{"formula": "EuSnAs2O8", "sg": "C2/m", "xc": "r2SCAN meta-GGA", "E_hull [meV atom⁻¹]": 59, "atomization energy per atom [eV per atom]": 4.70, "electronic DOS g(E_F) [per eV per atom]": 0.32, "bare Sommerfeld coefficient [mJ/(mol K²)]": 9.0, "mass density [g/cm3]": 5.33, "spin-orbit-corrected formation energy per atom [eV per atom]": -1.875}
{"formula": "YRhAl2", "sg": "Cmcm", "xc": "r2SCAN meta-GGA", "E_hull [meV atom⁻¹]": 13, "atomization energy per atom [eV per atom]": 5.07, "electronic DOS g(E_F) [per eV per atom]": 0.61, "bare Sommerfeld coefficient [mJ/(mol K²)]": 5.72, "mass density [g/cm3]": 5.42}
{"formula": "PtPd", "sg": "I4_1/amd", "xc": "r2SCAN meta-GGA", "E_hull [meV atom⁻¹]": 9, "atomization energy per atom [eV per atom]": 4.92, "electronic DOS g(E_F) [per eV per atom]": 1.14, "bare Sommerfeld coefficient [mJ/(mol K²)]": 5.38, "mass density [g/cm3]": 16.56, "spin-orbit-corrected formation energy per atom [eV per atom]": -0.034}
{"formula": "FeBaN3", "sg": "C2/m", "xc": "r2SCAN meta-GGA", "E_hull [meV atom⁻¹]": 146, "atomization energy per atom [eV per atom]": 4.61, "electronic DOS g(E_F) [per eV per atom]": 0.19, "bare Sommerfeld coefficient [mJ/(mol K²)]": 2.30, "mass density [g/cm3]": 4.15}
{"formula": "Ti9Zn2Al", "sg": "P4/mmm", "xc": "r2SCAN meta-GGA", "E_hull [meV atom⁻¹]": 24, "atomization energy per atom [eV per atom]": 4.22, "electronic DOS g(E_F) [per eV per atom]": 0.98, "bare Sommerfeld coefficient [mJ/(mol K²)]": 27.8, "mass density [g/cm3]": 5.01}
{"formula": "Sr5Zn4In", "sg": "P4/mmm", "xc": "r2SCAN meta-GGA", "E_hull [meV atom⁻¹]": 51, "atomization energy per atom [eV per atom]": 1.96, "electronic DOS g(E_F) [per eV per atom]": 0.67, "bare Sommerfeld coefficient [mJ/(mol K²)]": 15.8, "mass density [g/cm3]": 4.49}
{"formula": "AlZnPtNi", "sg": "F-43m", "xc": "r2SCAN meta-GGA", "E_hull [meV atom⁻¹]": 31, "atomization energy per atom [eV per atom]": 4.50, "electronic DOS g(E_F) [per eV per atom]": 0.44, "bare Sommerfeld coefficient [mJ/(mol K²)]": 4.16, "mass density [g/cm3]": 10.99, "spin-orbit-corrected formation energy per atom [eV per atom]": -0.637}
{"formula": "Zn2Ir7Y3", "sg": "R-3m", "xc": "r2SCAN meta-GGA", "E_hull [meV atom⁻¹]": 6, "atomization energy per atom [eV per atom]": 6.15, "electronic DOS g(E_F) [per eV per atom]": 0.64, "bare Sommerfeld coefficient [mJ/(mol K²)]": 18.0, "mass density [g/cm3]": 13.96, "spin-orbit-corrected formation energy per atom [eV per atom]": -0.728}
{"formula": "Zr4Ta2Ga3C3", "sg": "C2/c", "xc": "r2SCAN meta-GGA", "E_hull [meV atom⁻¹]": 0.0, "atomization energy per atom [eV per atom]": 6.64, "electronic DOS g(E_F) [per eV per atom]": 0.30, "bare Sommerfeld coefficient [mJ/(mol K²)]": 8.5, "mass density [g/cm3]": 8.49, "spin-orbit-corrected formation energy per atom [eV per atom]": -0.801}
{"formula": "AlMn8Zr2Hf", "sg": "P3m1", "xc": "r2SCAN meta-GGA", "E_hull [meV atom⁻¹]": 41, "atomization energy per atom [eV per atom]": 4.09, "electronic DOS g(E_F) [per eV per atom]": 0.65, "bare Sommerfeld coefficient [mJ/(mol K²)]": 18.4, "mass density [g/cm3]": 7.32, "spin-orbit-corrected formation energy per atom [eV per atom]": -0.159}
{"formula": "In7AuLa2", "sg": "P4mm", "xc": "r2SCAN meta-GGA", "E_hull [meV atom⁻¹]": 63, "atomization energy per atom [eV per atom]": 3.31, "electronic DOS g(E_F) [per eV per atom]": 0.28, "bare Sommerfeld coefficient [mJ/(mol K²)]": 6.6, "mass density [g/cm3]": 7.96, "spin-orbit-corrected formation energy per atom [eV per atom]": -0.509}
{"formula": "CuLa2Si3", "sg": "Imm2", "xc": "r2SCAN meta-GGA", "E_hull [meV atom⁻¹]": 49, "atomization energy per atom [eV per atom]": 5.06, "electronic DOS g(E_F) [per eV per atom]": 0.46, "bare Sommerfeld coefficient [mJ/(mol K²)]": 6.54, "mass density [g/cm3]": 5.52}
{"formula": "Ni2MgY2", "sg": "Immm", "xc": "r2SCAN meta-GGA", "E_hull [meV atom⁻¹]": 27, "atomization energy per atom [eV per atom]": 4.15, "electronic DOS g(E_F) [per eV per atom]": 0.69, "bare Sommerfeld coefficient [mJ/(mol K²)]": 8.10, "mass density [g/cm3]": 5.33}
{"formula": "CaFeCoGe2", "sg": "I-4m2", "xc": "r2SCAN meta-GGA", "E_hull [meV atom⁻¹]": 100, "atomization energy per atom [eV per atom]": 4.17, "electronic DOS g(E_F) [per eV per atom]": 0.49, "bare Sommerfeld coefficient [mJ/(mol K²)]": 5.80, "mass density [g/cm3]": 5.94}
{"formula": "Cu2Zr", "sg": "P6/mmm", "xc": "r2SCAN meta-GGA", "E_hull [meV atom⁻¹]": 22, "atomization energy per atom [eV per atom]": 4.65, "electronic DOS g(E_F) [per eV per atom]": 0.43, "bare Sommerfeld coefficient [mJ/(mol K²)]": 3.06, "mass density [g/cm3]": 7.99}
{"formula": "Zn6Co6Mg", "sg": "Immm", "xc": "r2SCAN meta-GGA", "E_hull [meV atom⁻¹]": 48, "atomization energy per atom [eV per atom]": 3.02, "electronic DOS g(E_F) [per eV per atom]": 0.39, "bare Sommerfeld coefficient [mJ/(mol K²)]": 12.0, "mass density [g/cm3]": 7.47}
{"formula": "La4GaNTe", "sg": "Cmcm", "xc": "r2SCAN+rVV10", "E_hull [meV atom⁻¹]": 105, "atomization energy per atom [eV per atom]": 5.02, "electronic DOS g(E_F) [per eV per atom]": 0.70, "bare Sommerfeld coefficient [mJ/(mol K²)]": 11.48, "mass density [g/cm3]": 6.43, "spin-orbit-corrected formation energy per atom [eV per atom]": -1.124}
{"formula": "VEu2SbO7", "sg": "Ima2", "xc": "r2SCAN meta-GGA", "E_hull [meV atom⁻¹]": 13, "atomization energy per atom [eV per atom]": 5.58, "electronic DOS g(E_F) [per eV per atom]": 0.92, "bare Sommerfeld coefficient [mJ/(mol K²)]": 23.8, "mass density [g/cm3]": 7.03, "spin-orbit-corrected formation energy per atom [eV per atom]": -2.721}
{"formula": "CrRaS2", "sg": "P4/nmm", "xc": "r2SCAN+rVV10", "E_hull [meV atom⁻¹]": 0.0, "atomization energy per atom [eV per atom]": 4.51, "electronic DOS g(E_F) [per eV per atom]": 0.10, "bare Sommerfeld coefficient [mJ/(mol K²)]": 0.92, "mass density [g/cm3]": 5.67, "spin-orbit-corrected formation energy per atom [eV per atom]": -1.618}
{"formula": "B2 ZnMn", "xc": "r2SCAN meta-GGA", "E_hull [meV atom⁻¹]": 0.0, "atomization energy per atom [eV per atom]": 2.46, "electronic DOS g(E_F) [per eV per atom]": 0.38, "bare Sommerfeld coefficient [mJ/(mol K²)]": 1.76, "mass density [g/cm3]": 7.09}
{"formula": "LaYCoCu", "sg": "Amm2", "xc": "r2SCAN meta-GGA", "E_hull [meV atom⁻¹]": 100, "atomization energy per atom [eV per atom]": 4.23, "electronic DOS g(E_F) [per eV per atom]": 0.61, "bare Sommerfeld coefficient [mJ/(mol K²)]": 5.76, "mass density [g/cm3]": 6.44}
{"formula": "Y8CAs3S3", "sg": "R-3m", "xc": "r2SCAN meta-GGA", "E_hull [meV atom⁻¹]": 64, "atomization energy per atom [eV per atom]": 5.59, "electronic DOS g(E_F) [per eV per atom]": 0.39, "bare Sommerfeld coefficient [mJ/(mol K²)]": 14.0, "mass density [g/cm3]": 4.90}
{"formula": "WEuBa2O6", "sg": "R-3", "xc": "r2SCAN meta-GGA", "E_hull [meV atom⁻¹]": 0.0, "atomization energy per atom [eV per atom]": 6.14, "electronic DOS g(E_F) [per eV per atom]": 0.20, "bare Sommerfeld coefficient [mJ/(mol K²)]": 4.7, "mass density [g/cm3]": 7.54, "spin-orbit-corrected formation energy per atom [eV per atom]": -3.012}
{"formula": "GaY4Te2Se", "sg": "P2/m", "xc": "r2SCAN+rVV10", "E_hull [meV atom⁻¹]": 5, "atomization energy per atom [eV per atom]": 5.06, "electronic DOS g(E_F) [per eV per atom]": 0.35, "bare Sommerfeld coefficient [mJ/(mol K²)]": 6.64, "mass density [g/cm3]": 5.84, "spin-orbit-corrected formation energy per atom [eV per atom]": -1.539}
{"formula": "PtPdRhCr", "sg": "P4mm", "xc": "r2SCAN meta-GGA", "E_hull [meV atom⁻¹]": 22, "atomization energy per atom [eV per atom]": 4.89, "electronic DOS g(E_F) [per eV per atom]": 0.71, "bare Sommerfeld coefficient [mJ/(mol K²)]": 6.72, "mass density [g/cm3]": 13.31, "spin-orbit-corrected formation energy per atom [eV per atom]": -0.210}
{"formula": "La2Au3Ga4Ge", "sg": "P-4m2", "xc": "r2SCAN meta-GGA", "E_hull [meV atom⁻¹]": 12, "atomization energy per atom [eV per atom]": 4.06, "electronic DOS g(E_F) [per eV per atom]": 0.36, "bare Sommerfeld coefficient [mJ/(mol K²)]": 8.6, "mass density [g/cm3]": 9.75, "spin-orbit-corrected formation energy per atom [eV per atom]": -0.742}
{"formula": "La2SiTe", "sg": "P6_3/mmc", "xc": "r2SCAN+rVV10", "E_hull [meV atom⁻¹]": 64, "atomization energy per atom [eV per atom]": 5.27, "electronic DOS g(E_F) [per eV per atom]": 0.07, "bare Sommerfeld coefficient [mJ/(mol K²)]": 0.68, "mass density [g/cm3]": 5.47, "spin-orbit-corrected formation energy per atom [eV per atom]": -1.323}
{"formula": "In2Ag2Ca", "sg": "P4/nmm", "xc": "r2SCAN meta-GGA", "E_hull [meV atom⁻¹]": 79, "atomization energy per atom [eV per atom]": 2.80, "electronic DOS g(E_F) [per eV per atom]": 0.44, "bare Sommerfeld coefficient [mJ/(mol K²)]": 5.20, "mass density [g/cm3]": 6.70}
{"formula": "TaFeTe2", "sg": "P2_1/c", "xc": "r2SCAN+rVV10", "E_hull [meV atom⁻¹]": 48, "atomization energy per atom [eV per atom]": 4.84, "electronic DOS g(E_F) [per eV per atom]": 0.21, "bare Sommerfeld coefficient [mJ/(mol K²)]": 2.04, "mass density [g/cm3]": 8.68, "spin-orbit-corrected formation energy per atom [eV per atom]": -0.268}
{"formula": "UCrS3", "sg": "Pnma", "measured": "density = 6.5 g/cm³ (ScYS3 type, single crystal, directly measured, not X-ray density)", "xc": "r2SCAN meta-GGA", "E_hull [meV atom⁻¹]": 0.0, "atomization energy per atom [eV per atom]": 5.07, "electronic DOS g(E_F) [per eV per atom]": 0.61, "bare Sommerfeld coefficient [mJ/(mol K²)]": 7.20, "mass density [g/cm3]": 6.48, "spin-orbit-corrected formation energy per atom [eV per atom]": -1.490}
{"formula": "ZnMoHf2", "sg": "P4/mmm", "xc": "r2SCAN meta-GGA", "E_hull [meV atom⁻¹]": 6, "atomization energy per atom [eV per atom]": 5.15, "electronic DOS g(E_F) [per eV per atom]": 0.81, "bare Sommerfeld coefficient [mJ/(mol K²)]": 7.68, "mass density [g/cm3]": 11.83, "spin-orbit-corrected formation energy per atom [eV per atom]": -0.200}
{"formula": "Sn3CuPt12", "sg": "P4/mmm", "xc": "r2SCAN meta-GGA", "E_hull [meV atom⁻¹]": 17, "atomization energy per atom [eV per atom]": 5.43, "electronic DOS g(E_F) [per eV per atom]": 0.66, "bare Sommerfeld coefficient [mJ/(mol K²)]": 24.8, "mass density [g/cm3]": 18.09, "spin-orbit-corrected formation energy per atom [eV per atom]": -0.282}